{"formula": "Ca3In2Al", "sg": "#65", "xc": "DFT (r2SCAN)", "C11 [GPa]": 85.1, "C12 [GPa]": -1.7, "C13 [GPa]": 32.2, "C22 [GPa]": 85.4, "C23 [GPa]": 31.9, "C33 [GPa]": 51.7}
{"formula": "BiIn3S4", "sg": "#9", "xc": "r²SCAN+rVV10", "C11 [GPa]": 74.6, "C12 [GPa]": 28.9, "C13 [GPa]": 28.3, "C22 [GPa]": 61.9, "C23 [GPa]": 24.1, "C33 [GPa]": 50.7}
{"formula": "CaLa6Mg", "sg": "C2/m", "xc": "DFT (r2SCAN)", "C44 [GPa]": 21.6, "C55 [GPa]": 12.4, "C66 [GPa]": 19.5, "C15 [GPa]": -6.1, "C25 [GPa]": -1.4, "C35 [GPa]": 6.0}
{"formula": "DyIr2Si2", "sg": "#129", "xc": "DFT (r2SCAN)", "C11 [GPa]": 282, "C12 [GPa]": 157, "C13 [GPa]": 148, "C33 [GPa]": 299, "C44 [GPa]": 72.6, "C66 [GPa]": 74.2}
{"formula": "Ba5GeSi2", "sg": "#140", "xc": "DFT (r2SCAN)", "C11 [GPa]": 49.7, "C12 [GPa]": 16.2, "C13 [GPa]": 17.2, "C33 [GPa]": 35.8, "C44 [GPa]": 15.4, "C66 [GPa]": 19.5}
{"formula": "MgMn2Si4O12", "sg": "C2", "xc": "r²SCAN+U and HSE06", "C44 [GPa]": 71.1, "C55 [GPa]": 70.5, "C66 [GPa]": 77.0, "C15 [GPa]": 13.1, "C25 [GPa]": 4.8, "C35 [GPa]": -3.2}
{"formula": "La2B3C2", "sg": "#10", "xc": "DFT (r2SCAN)", "C46 [GPa]": -7.4}
{"formula": "Mn2Fe3Ge", "sg": "I41/amd", "xc": "DFT (r2SCAN)", "C11 [GPa]": 194, "C12 [GPa]": 158, "C13 [GPa]": 90.6, "C33 [GPa]": 178, "C44 [GPa]": 91.6, "C66 [GPa]": 148}
{"formula": "YB", "sg": "#123", "xc": "DFT (r2SCAN)", "C11 [GPa]": 136, "C12 [GPa]": 42.6, "C13 [GPa]": 15.2, "C33 [GPa]": 241, "C44 [GPa]": 45.9, "C66 [GPa]": 52.7}
{"formula": "Ca2Pd2Si", "sg": "#71", "xc": "DFT (r2SCAN)", "C44 [GPa]": 22.9, "C55 [GPa]": 21.1, "C66 [GPa]": 46.9}
{"formula": "FeSi2O6", "sg": "#15", "xc": "r²SCAN+U+rVV10", "C44 [GPa]": 8.9, "C55 [GPa]": 28.7, "C66 [GPa]": 71.5, "C15 [GPa]": -8.2, "C25 [GPa]": -3.3, "C35 [GPa]": -4.4}
{"formula": "Gd2Zn17", "sg": "R-3m", "xc": "DFT (r2SCAN)", "C11 [GPa]": 179, "C12 [GPa]": 58.1, "C13 [GPa]": 45.2, "C33 [GPa]": 191, "C44 [GPa]": 60.6, "C14 [GPa]": -2.5}
{"formula": "InAs3O9", "sg": "#9", "xc": "DFT (r2SCAN)", "C46 [GPa]": 0.3}
{"formula": "VPd2Au6", "sg": "C2/m", "xc": "DFT (r2SCAN)", "C44 [GPa]": 54.9, "C55 [GPa]": 41.8, "C66 [GPa]": 60.5, "C15 [GPa]": 0.9, "C25 [GPa]": 0.1, "C35 [GPa]": 0.3}
{"formula": "PdTe2O5", "sg": "#15", "xc": "r²SCAN+rVV10", "C11 [GPa]": 110, "C12 [GPa]": 32.0, "C13 [GPa]": 23.9, "C22 [GPa]": 84.5, "C23 [GPa]": 25.0, "C33 [GPa]": 68.5}
{"formula": "CoGeS", "sg": "#14", "xc": "DFT (r2SCAN)", "C11 [GPa]": 283, "C12 [GPa]": 61.6, "C13 [GPa]": 61.4, "C22 [GPa]": 326, "C23 [GPa]": 54.8, "C33 [GPa]": 288}
{"formula": "BiScO3", "sg": "R-3", "xc": "DFT (r2SCAN)", "C11 [GPa]": 220, "C12 [GPa]": 124, "C13 [GPa]": 75.7, "C33 [GPa]": 128, "C44 [GPa]": 51.7, "C14 [GPa]": -12.3}
{"formula": "Sc3TaO7", "sg": "#63", "xc": "DFT (r2SCAN)", "C44 [GPa]": 83.6, "C55 [GPa]": 129, "C66 [GPa]": 89.4}
{"formula": "V12Rh3Ga", "sg": "Pmmm", "xc": "DFT (r2SCAN)", "C44 [GPa]": 90.0, "C55 [GPa]": 90.4, "C66 [GPa]": 86.3}
{"formula": "Zn8Ga2Al", "sg": "#12", "xc": "DFT (r2SCAN)", "C11 [GPa]": 79.1, "C12 [GPa]": 47.8, "C13 [GPa]": 63.7, "C22 [GPa]": 115, "C23 [GPa]": 39.8, "C33 [GPa]": 199}
{"formula": "K2Sc2TeS6", "sg": "C2/m", "xc": "r²SCAN+rVV10", "C11 [GPa]": 98.4, "C12 [GPa]": 25.7, "C13 [GPa]": 19.3, "C22 [GPa]": 102, "C23 [GPa]": 20.0, "C33 [GPa]": 60.6}
{"formula": "LiBaBO3", "sg": "#14", "xc": "DFT (r2SCAN)", "C44 [GPa]": 37.6, "C55 [GPa]": 36.4, "C66 [GPa]": 40.1, "C15 [GPa]": 5.0, "C25 [GPa]": 3.8, "C35 [GPa]": 31.4}
{"formula": "Sc6MoO12", "sg": "#148", "xc": "DFT (r2SCAN)", "C15 [GPa]": 15.9}
{"formula": "BaRhCuSb2", "sg": "#129", "xc": "DFT (r2SCAN)", "C11 [GPa]": 125, "C12 [GPa]": 47.9, "C13 [GPa]": 58.9, "C33 [GPa]": 120, "C44 [GPa]": 37.7, "C66 [GPa]": 31.9}